First-principles data

Q: What does DFT-r2SCAN give for Ga$_2$Rh$_5$Si (Pbam)?
A: The EFG V$_{zz}$ (Ga) is 5.31 ×10²¹ V/m², the η$_Q$(Ga) is 0.20, the magnitude of C$_Q$(Ga) is 22.0 MHz, the highest nuclear quadrupole resonance frequency of gallium is 11.1 MHz, the EFG V$_{zz}$ (Si) is 2.62 ×10²¹ V/m² and the η$_Q$(Si) is 0.60.

Q: What does DFT-r2SCAN give for Pt$_3$PdCa$_4$ (P4/mmm) (remark: metallic, and in good metals electrons carry most of the heat)?
A: The B/G is 2.75, the v$_l$ is 3.63 km s⁻¹, the S-wave velocity V$_S$ is 1.80 km s⁻¹, the Debye sound velocity v$_D$ is 2.02 km s⁻¹, the Debye temperature T$_D$ is 218 K and the minimum lattice thermal conductivity κ$_{min}$ is 0.53 W/(m·K).

Q: What does DFT-r2SCAN give for H$_3$GaNF$_3$ (Aem2) ((010)-plane biaxial strain: +0.75%)?
A: The distance from F to its farthest first-shell neighbor is 1.983 Å and the ε$_⊥$ (normal to the (010) plane) is -0.530 %.

Task: estimate the r2SCAN+U+rVV10 result for CsLiCoI4 (#11).
Answer: EFG V$_{zz}$ (Cs) -1.11 ×10²¹ V/m², η$_Q$(Cs) 0.47, magnitude of C$_Q$(Cs) 0.092 MHz, highest nuclear quadrupole resonance frequency of cesium 0.019 MHz, EFG V$_{zz}$ (Li) -0.008 ×10²¹ V/m² and η$_Q$(Li) 0.92